Computed values

According to r²SCAN, Ba5Bi2O10 (space group Cc) has a square root of the per-axis mean-square displacement (MSD) of Ba at 0 K of 0.041 angstrom, a square root of the per-axis mean-square displacement (MSD) of Bi at 0 K of 0.029 angstrom and a square root of the per-axis mean-square displacement (MSD) of O at 0 K of 0.067 angstrom.
At the r²SCAN+rVV10 level, C14H19NO2 (space group P21) shows an energy above the hull (EAH) of 138 meV per atom, a cohesive energy of 4.71 eV atom⁻¹ and a D_calc of 1.35 g/cm³.
According to r²SCAN+rVV10, AlTeSe4 (space group P2/m) (remark: metallic, and in good metals electrons carry most of the heat) has a ratio of bulk to shear moduli (K/G) of 1.65, a longitudinal elastic wave velocity (v_l) of 3.41 km/s, a sound velocity v_T (shear mode) of 1.97 km/s, a mean sound speed of 2.19 km/s, a Θ_D of 224 K and a lower limit of lattice thermal conductivity of 0.48 W m-1 K-1.
At the r²SCAN+rVV10 level, TiCs₂Po₃ (space group Cmcm) shows an occupation n_5p per Cs atom of 6.0, a VBM-referenced center of mass of the occupied Cs 5p partial DOS of -9.26 eV, an occupation n_3d per Ti atom of 2.7, a VBM-referenced center of mass of the occupied Ti 3d partial DOS of -1.90 eV, an occupation n_6p per Po atom of 4.8 and a VBM-referenced center of mass of the occupied Po 6p partial DOS of -1.96 eV.
At the r²SCAN level, a ZnLa₂BaO₅(101) slab (space group I4/mcm) (terminated by half a plane of O, with La beneath) shows a lowest empty surface level below the bottom of the conduction band of 0.28 eV and an isotropic surface stress f (tensile positive) of 0.2 N/m.
At the HSE level, the (100) surface of CaRh2GaGe (space group P4/nmm) (8.3 Å film) shows an average DOS within approximately ±0.2 eV of the Fermi level of 0.302 states/eV per atom.
According to r²SCAN, tetragonal strontium molybdate (+1.5% biaxial strain in the (001) plane, other dimensions held) has an energy difference ΔE with respect to the unstrained lattice of 3.593 meV per atom and an average in-plane normal stress (+ tensile, − compressive) of 2.508 GPa.
According to r²SCAN+rVV10, TlTeS (space group P1) has a magnetic moment of 0.00 Bohr magnetons per atom.
According to r²SCAN+rVV10, MnSb10Te7 (space group P-3m1) has a largest atomic magnetic moment of 4.45 μB, a magnetisation μ_0M of 0.00 T, a magnitude of the spin polarization at the Fermi level of 0.00 % and a ferromagnetic stabilization energy relative to the lowest competing magnetic order of -24 meV per magnetic atom.
According to r²SCAN, FeAs4 (space group C2/m) has an atomic volume of 18.1 Å³/atom.
At the r²SCAN level, Ag₄Se₂F (space group Cmcm) shows a main component V_zz of the EFG tensor at Se of -13.9 ×10²¹ V/m², an EFG asymmetry parameter η at the Se site of 0.47, a main component V_zz of the EFG tensor at F of 3.17 ×10²¹ V/m² and an EFG asymmetry parameter η at the F site of 0.12.
At the r²SCAN+rVV10 level, C16H24Cl2N2O4 (space group P-1) shows an occupation n_2p per N atom of 3.5, a VBM-referenced center of mass of the occupied N 2p partial DOS of -7.89 eV, an occupation n_3p per Cl atom of 5.1 and a VBM-referenced center of mass of the occupied Cl 3p partial DOS of -3.75 eV.